Calculated properties

1. Er3CrS6 (Pnnm), at 600 K: DFT-r2SCAN lattice thermal conductivity 1.4 W/mK, κ$_{L}$ (isotopically pure) 1.4 W/mK, lattice contribution to the thermal conductivity with 100 nm grains 1.2 W/mK, lattice thermal diffusivity 0.68 mm²/s, constant-volume volumetric heat capacity ρc_v 2.07 MJ/(m³ K), heat-capacity-weighted anharmonic linewidth-to-frequency ratio in percent 3.5
2. double perovskite La$_{2}$ZnTiO$_{6}$, at T = 300 K: DFT-r2SCAN κ$_{lat}$ (a axis) 3.5 W/mK, κ$_{ph}$ ∥ b 2.7 W/mK, κ$_{L}$,c 3.5 W/mK
3. δ-Ni$_{2}$Si, at T = 600 K: DFT-r2SCAN (remark: metallic, and in good metals electrons carry most of the heat; by r2SCAN, their part is 40 W/(m K) at 300 K; the lattice part leaves out scattering by electrons, so may be too high) κ$_{lat}$ (a axis) 1.9 W/mK, κ$_{ph}$ ∥ b 2.8 W/mK, κ$_{L}$,c 2.3 W/mK
4. Cs1 H3 O6 P2 (P$\bar{1}$, triclinic), at T = 300 K: DFT-r2SCAN lattice thermal conductivity 1.0 W/mK, κ$_{L}$ (isotopically pure) 1.0 W/mK, lattice contribution to the thermal conductivity with 100 nm grains 0.98 W/mK, lattice thermal diffusivity 0.64 mm²/s, constant-volume volumetric heat capacity ρc_v 1.59 MJ/(m³ K), heat-capacity-weighted anharmonic linewidth-to-frequency ratio in percent 7.2